Simulation summary

r2SCAN+rVV10 gives tetragonal Sr₂PdAg₃Sb₄ (P4̄m2, #115) a calculated Eg of 0.00 eV.

r2SCAN meta-GGA predicts that monoclinic SrYPd (P2₁/c, #14) has a density ρ of 5.17 g/cc, a decomposition energy ΔEd (compound minus competing phases) of 126 meV per atom, an E_coh per atom of 3.83 eV atom⁻¹ and an electronic DOS g(EF) of 0.69 per eV per atom.

DFT (PBEsol) gives rhombohedral Sn₂SeS₃ (R3̄m, #166) (-2.4% biaxial strain in the (0001) plane) (remark: doubtful) a static k value of 14.6.

r2SCAN meta-GGA gives trigonal CaVSbO₆ (P3̄1c, #163) a m* of holes parallel to the (001) plane of 5.8 m_e and a mh* along c of 4.5 m_e.

HSE06 hybrid DFT predicts that hexagonal BaFe₃Ge₂ (P6₃/mmc, #194) has a calculated Eg of 0.00 eV.

r2SCAN meta-GGA predicts that the (202̄1) hexagonal Ta₄CN₃ surface (P6₃/mmc, #194) has an E_surf of 2.88 J m⁻².

r2SCAN meta-GGA gives tetragonal Sr₂Zn₃As₂O₂ (I4/mmm, #139) a bandgap pressure coefficient αP of -8.7 meV/GPa, a calculated band-gap deformation potential dE_g/d ln V of 0.62 eV, a calculated direct-gap volume deformation potential aV of 0.32 eV and a bulk modulus −V(∂P/∂V) of 70.9 GPa.

r2SCAN+rVV10 predicts that tetragonal Tl₃Re₂NBr₁₀ (I4/mmm, #139) has a m* of holes parallel to the (001) plane of 5.4 m_e and a mh* along c of 4.6 m_e.

HSE06 hybrid DFT gives monoclinic YMo₂W₂Cu₃O₁₂ (C2/m, #12) an average DOS within approximately ±0.4 eV of the Fermi level of 0.126 states/eV per atom, a spin polarization near EF of -22.00 % and a formation energy referenced to the Im3̄ phases of YW₄Cu₃O₁₂ and YMo₄Cu₃O₁₂ of -98.95 meV per atom.

r2SCAN meta-GGA gives rhombohedral Cm₆ZrO₁₂ (R3̄, #148) an O 2p electron count per atom (filled states) of 4.8 and a centroid of the occupied O 2p PDOS (EF = 0) of -3.00 eV.

r2SCAN meta-GGA gives the (011̄2) rhombohedral MgPdF₆ surface (R3̄, #148) (F termination above 2 F) a vertical relaxation of surface fluorine (negative towards the centre of the slab) of 0.08 angstrom.

SCAN gives rhombohedral BaSrSeTe (R3m, #160) a directional harmonic mean hole mass ⟨1/mh*⟩⁻¹ of 0.475 m_e.